First-principles data

formula	space group	method	ρλ product along the least favorable axis [×10⁻¹⁶ Ω m²]
Zn7Al5 intermetallic	C2/m, #12	r²SCAN	12.2